RhScSr2O6 (space group Fm-3m)
functional: r²SCAN
Curie temperature: 203 K
mean field temperature: 295 K
Curie Weiss temperature: 295 K
magnon bandwidth: 136 meV

YNaO2 (space group R-3m)
functional: r2SCAN shifted to the HSE06 gap
onset of direct absorption at 1 per μm: 6.06 eV
calculated onset above band gap: 0.04 eV
onset of direct absorption at 10 per μm: 6.37 eV
direct absorption at 589 nm: 0.00 per μm
efficiency of an ideal solar cell 0.5 μm thick by direct absorption: 0.0 %

AlCuTeSe (space group Cc), absolute temperature 300 K
functional: r²SCAN
lattice thermal conductivity: 6.6 W/(m K)
isotopically pure lattice thermal conductivity: 6.7 W/(m K)
lattice thermal conductivity in 100 nm grains: 2.9 W/(m K)
lattice thermal diffusivity: 4.2 mm²/s
isochoric heat capacity: 1.58 MJ/(m³ K)
heat capacity weighted anharmonic linewidth percent of frequency: 1.6

AgPdPt2O6 (space group Cmmm)
functional: r²SCAN
width of hyperbolic range: 0.00 eV
mean interband ε2 from 800 to 2500 nm: 3.4

Sb2Te5 (space group C2/m), hole carriers
functional: HSE06 + SOC
highest power factor over relaxation time (300 K): 5.4 ×10¹⁰ W/(m K² s)
highest power factor over relaxation time (600 K): 14 ×10¹⁰ W/(m K² s)
highest power factor over relaxation time (900 K): 24 ×10¹⁰ W/(m K² s)

ZrNp2Rb2S6 (space group C2/m)
functional: r2SCAN+rVV10
electron density of states mass: 0.44 m_e
effective density of conduction states at 300 K: 7.4e+18 per cm³
distance to the next conduction band of its spin: 0.34 eV
distance to the conduction bottom of the other spin: 0.29 eV
hole mass: 0.91 m_e
hole density of states mass: 1.2 m_e

BaUO6PF (space group P21/c)
functional: r²SCAN
elastic constant (C11): 139 GPa
elastic constant (C12): 58.1 GPa
elastic constant (C13): 29.1 GPa
elastic constant (C22): 105 GPa
elastic constant (C23): 34.3 GPa
elastic constant (C33): 74.3 GPa

Ir4Mg3Ge4 (space group Immm)
functional: r²SCAN
states at Fermi level with spin-orbit coupling: 0.27 per eV per atom

SrTeSe2 (space group P4mm)
functional: HSE06
calculated band gap: 0.0 eV

Rh2Pb2O7 pyrochlore
functional: r²SCAN
electrons per atom (filled shells, O 2p): 4.8
band centre from the valence band top (filled shells, O 2p): -3.81 eV

MgTiSnP3O12 (space group R3c), 119Sn Mössbauer spectrum
functional: r²SCAN
isomer shift against CaSnO3 or SnO2 (Sn): -0.25 mm/s
quadrupole splitting (Sn): -0.05 mm/s
field gradient Vzz (Sn): 0.64 ×10²¹ V/m²
field gradient's asymmetry (Sn): 0.00

Rh4Ge3P (space group Pm)
functional: r²SCAN
resistivity times mean free path along worst axis: 73.9 ×10⁻¹⁶ Ω m²

ScPO4 (space group Cmmm)
functional: r²SCAN
lowest optical phonon at the zone centre (negative if imaginary): 133.9 cm⁻¹

BiGeTe3 (space group P-31m), H_i, in the growth regime where the defect forms most readily
functional: r2SCAN+rVV10 with HSE06 band edges
formation energy with Fermi level in mid gap: 1.58 eV

VSCl (space group I41md)
functional: r2SCAN+rVV10
density: 3.15 g/cm³
energy above competing phases: 176 meV/atom
cohesive energy: 4.38 eV/atom

Fe17La2C2 (space group C2/m)
functional: r²SCAN
plasma frequency: 1.99 eV
rms Fermi velocity: 1.98 ×10⁵ m/s
resistivity times mean free path: 28.4 ×10⁻¹⁶ Ω m²
lowest plasma frequency: 1.79 eV
highest plasma frequency: 2.29 eV
resistivity times mean free path along best axis: 21.1 ×10⁻¹⁶ Ω m²

TiNa2TeO6 (space group R3), -0.8% equibiaxial strain in (0001)
functional: PBEsol
lowest optical phonon at the zone centre (negative if imaginary): 156.6 cm⁻¹

FeW4 (space group I4/m)
functional: MACE-MPA-0 (machine-learned potential)
volume: 15 Å³/atom

Rb3AsS3 (space group P213)
functional: r2SCAN+rVV10
band centre from the valence band top (filled shells, S 3p): -1.40 eV

Y2Co3NiAs4 (space group P-4m2)
functional: r²SCAN
mean Bader basin volume (Y): 14.7 Å³
mean Bader basin volume (Co): 12.9 Å³
mean Bader basin volume (Ni): 13.5 Å³
mean Bader basin volume (As): 18.6 Å³

Ir2SrSi2 (space group I4/mmm)
functional: PBEsol
phonon-limited resistivity at 300 K: 15 μΩ cm

PtCo2Mn9 (space group P-3m1)
functional: TM
density of states within about 0.4 eV of the Fermi level: 1.342 states/eV per atom

Al3Th2Si (space group Pmm2)
functional: r²SCAN
net magnetic moment: 0.0 μB/atom

Ti2MgO5 (space group Cmc21), hole carriers
functional: r2SCAN + SOC
highest power factor over relaxation time (300 K): 16 ×10¹⁰ W/(m K² s)
highest power factor over relaxation time (600 K): 32 ×10¹⁰ W/(m K² s)
highest power factor over relaxation time (900 K): 38 ×10¹⁰ W/(m K² s)

AuLa3SiSe7 (space group P63)
functional: r2SCAN+rVV10
field gradient Vzz (La): -6.91 ×10²¹ V/m²
field gradient's asymmetry (La): 0.79
quadrupole coupling size (La): 34.4 MHz
highest NQR line (La): 6.88 MHz
field gradient Vzz (Si): -0.77 ×10²¹ V/m²
field gradient's asymmetry (Si): 0.00

Cs2PtSe2O6 (space group C2/m)
functional: r²SCAN
electrons per atom (filled shells, Cs 5p): 6.0
band centre from the valence band top (filled shells, Cs 5p): -7.93 eV
electrons per atom (filled shells, Pt 5d): 8.3
band centre from the valence band top (filled shells, Pt 5d): -1.54 eV
electrons per atom (filled shells, Se 4p): 2.2
band centre from the valence band top (filled shells, Se 4p): -5.80 eV

TiNbPd2 (space group P4/mmm)
functional: r²SCAN
volume: 16 Å³/atom

HgMg2LiF8 (space group Cmmm)
functional: r2SCAN shifted to the HSE06 gap
calculated onset above band gap: 0.07 eV
onset of direct absorption at 10 per μm: 2.12 eV
efficiency of an ideal solar cell 0.5 μm thick by direct absorption: 24.0 %

AlAg3Mg4 (space group P4/mmm)
functional: AM05
density of states within about 0.4 eV of the Fermi level: 0.296 states/eV per atom

HgGe22P6H6 (space group R-3)
functional: r²SCAN
volume: 24 Å³/atom

Cmcm BaCu4S3(010) on P-31m BaSb2O6(10-11)
functional: r2SCAN+rVV10 with HSE06 band edges
valence offset (film less substrate): 3.26 eV
conduction offset (film less substrate): -0.734 eV

C13H17N3O4 (space group P-1)
functional: r2SCAN+rVV10
electron density of states mass: 13 m_e
effective density of conduction states at 300 K: 1.2e+21 per cm³
distance to the next conduction band: 0.44 eV
hole mass: 7.0 m_e
hole density of states mass: 7.7 m_e
effective density of valence states at 300 K: 5.4e+20 per cm³